Compound & Space group & Functional & Result \\
\hline
AsCaZn & C2/m & PBEsol+D3 & calculated band gap 0.40 eV \\
BaF9Rb3Zn2 & P-3m1 & r2SCAN meta-GGA & magnitude of the Zn quadrupole coupling constant 1.52 MHz; highest Zn NQR frequency 0.457 MHz \\